First-principles data

La(OH)3·5H2O (space group Cm) by r²SCAN+rVV10 => cell volume V 407.4 Å³, number of formula units Z 2
SnWS4 (space group P-3m1) by PBE+D3(BJ) => unit cell volume 234.1 Å³, number of atoms in the cell 12
NbTi4C4 (space group I4/m) by DFT (LDA) => cell volume 198.5 Å³, number of formula units Z 2
Mg48Si34O147H62 (space group Pm) by HSE06+D3 => cell volume V (291 atoms) 2831 Å³